DFT results

| Formula | Symmetry | Case | Functional | Remark | Result |
|---|---|---|---|---|---|
| zinc-blende indium(III) phosphide | F-43m | S_P-Sn_In associate | r²SCAN | - | metastable (2+/+) level relative to the valence band maximum 0.83 eV; metastable (+/0) level relative to the valence band maximum 0.87 eV |
| wurtzite gallium(III) nitride | P63mc | F_N-H_i associate | r²SCAN | - | metastable (3+/2+) level relative to the valence band maximum 1.54 eV |
| β-Ga2O3 | C2/m | vacancy of O next to interstitial H | HSE | the atom fills the vacancy | metastable (2+/+) level relative to the valence band maximum 1.50 eV; metastable (2+/+) level's depth below the conduction band minimum 2.69 eV |
| wurtzite ZnO | P63mc | vacancy of O next to a vacancy of O | r²SCAN | - | metastable (3+/2+) level relative to the valence band maximum -0.51 eV; metastable (2+/+) level relative to the valence band maximum 1.10 eV; metastable (+/0) level relative to the valence band maximum 0.58 eV |
| monoclinic hafnia | - | La_Hf-Lu_Hf associate | r²SCAN | the host may rearrange around La_Hf–Lu_Hf(0) | metastable (0/-) level relative to the valence band maximum 0.21 eV |
| HZO | Pc | La_Zr-Y_Zr associate, an ordered alloy | HSE | - | metastable (0/-) level relative to the valence band maximum 1.20 eV; metastable (0/-) level's depth below the conduction band minimum 4.38 eV; metastable (-/2-) level relative to the valence band maximum 0.93 eV; metastable (-/2-) level's depth below the conduction band minimum 4.65 eV |